Compound	Space group	Functional	Root-mean-square Fermi velocity [×10⁶ m/s]	Logarithmic average phonon frequency ω_log [meV]	ħω̄_2 [meV]	Product λ⟨ω²⟩ of electron-phonon coupling strength and mean-square phonon energy [meV²]	Phonon energy at 50% of the integrated e-ph coupling strength λ [meV]	Highest phonon energy ħω_max [meV]
Np	Pnma	PBEsol + SOC	0.11	14	15	84	14	25